| Compound | Space group | Theory | Cell volume V (hexagonal axes, 18 atoms) [Å³] |
|---|---|---|---|
| GaSiTe | R-3m | optB86b-vdW | 485.8 |